Simulation summary

hexagonal La2O3 in P-3m1, carriers: both by PBEsol, with HSE06's band energies => hole momentum relaxation time 5 fs, magnitude of the Seebeck coefficient at a hole concentration of 10¹⁸ cm⁻³ in that model 730 μV K⁻¹, HSE06 valence-band density-of-states mass 9.12 m_0